{"compound": "WFe3O6", "space_group": "Pa-3, cubic", "method": "r²SCAN+U, by a search for non-collinear orders", "total magnetic moment allowing for noncollinear order [μB per formula unit]": 0.00}